Calculated properties

We ran r²SCAN+U on the (001) surface of BaMnP2O7 [P21/c] (ending in O over Ba, from the bulk band edges) and found that its E_vac − E_VBM is 5.6 eV. We ran HSE06 with spin-orbit coupling on wurtz-stannite AgCd2GaS4 (r2SCAN-optimized structure) and found that its theoretical minimum direct band gap is 2.22 eV. When it is measured, the optical gap is 2.15 eV (orthorhombic, 300 K). When tetragonal La2NiPd3As4 [P-4m2] is calculated with r2SCAN, the avg. Bader charge (La) is 1.63 e, the avg. Bader charge (Ni) is -0.07 e, the avg. Bader charge (Pd) is -0.47 e and the avg. Bader charge (As) is -0.44 e. We ran r2SCAN on tetragonal SrTiAsF [P4/nmm] and found that its avg. Bader charge (Sr) is 1.60 e, its avg. Bader charge (Ti) is 1.11 e, its avg. Bader charge (As) is -1.84 e and its avg. Bader charge (F) is -0.87 e. When Be2Ge2SbP3 [C2] is calculated with HSE06, the theoretical minimum direct band gap is 1.41 eV. When selenium-site bromine in monoclinic Sc2Se2S [C2/m] (at the allowed chemical potentials that minimize its formation energy) is calculated with r²SCAN with HSE06 band edges, the formation energy at the VBM for charge state +1 is -0.90 eV and the formation energy at the VBM for charge state 0 is 0.62 eV. When monoclinic Cs2PuB2O7 [C2/c] is calculated with r2SCAN, the formation energy is -2.6 eV per atom. We ran r2SCAN on cubic VFeRuGe [F-43m] and found that its interband imaginary permittivity ε″ at 0.5 eV is 49, its interband imaginary permittivity ε″ at 0.75 eV is 41, its interband imaginary permittivity ε″ at 1 eV is 44, its interband imaginary permittivity ε″ at 1.25 eV is 35, its interband imaginary permittivity ε″ at 1.5 eV is 29 and its interband imaginary permittivity ε″ at 2 eV is 27. We ran r2SCAN on monoclinic Cr2V4Se9 [C2/c] and found that its formation energy is -0.9 eV per atom. We ran r2SCAN on orthorhombic Ca3ZrO5 [Pmc21] and found that its formation energy is -3.4 eV per atom. We ran r2SCAN on tetragonal ZnGa4Al4 [I4/mmm] and found that its EFG tensor eigenvalue Vzz for Zn is 0.80 ×10²¹ V/m², its Zn quadrupolar asymmetry parameter ηQ is 0.00, its magnitude of the Zn quadrupole coupling constant is 2.36 MHz, its Zn NQR frequency ν_NQR (highest line) is 0.707 MHz, its EFG tensor eigenvalue Vzz for Ga is 1.83 ×10²¹ V/m² and its Ga quadrupolar asymmetry parameter ηQ is 0.34. When Pd2Cu6Ge [C2/m] is calculated with r2SCAN, the formation energy is -0.1 eV per atom.